Calculated properties

r²SCAN+U gives Tl2GaCrF6 (Pmmn) a μ_0M of 0.20 T. r2SCAN gives BaSr4Zn (#123) a μ_0M of 0.004 T and a spin polarisation P(E_F) of -14 %. r2SCAN gives Fe2CoPd5 (Pbam) a μ_0M of 1.08 T and a spin polarisation P(E_F) of -48 %. r²SCAN+U gives NaTl2V3F12 (#166) a μ_0M of 0.25 T. r²SCAN+rVV10 gives Ga2CrTe4 (#164) a μ_0M of 0.21 T and a spin polarisation P(E_F) of 61 %. r2SCAN predicts that La2NbO5 (#62) has a μ_0M of 0.091 T and a spin polarisation P(E_F) of 100 %. r2SCAN gives TiNbMn2 (#123) a μ_0M of 0.13 T and a spin polarisation P(E_F) of -45 %. r2SCAN gives La2NiRhSi4 (#38) a μ_0M of 0.072 T and a spin polarisation P(E_F) of -1 %. r2SCAN gives La3NiSi3 (#44) a μ_0M of 0.041 T and a spin polarisation P(E_F) of 21 %. r2SCAN predicts that CoRh4Ga5 (#123) has a μ_0M of 0.096 T and a spin polarisation P(E_F) of 17 %. r2SCAN gives Sc3HfCo8 (#160) a μ_0M of 0.59 T and a spin polarisation P(E_F) of -43 %. r2SCAN gives Ni5Pt7 (#65) a μ_0M of 0.50 T and a spin polarisation P(E_F) of -54 %.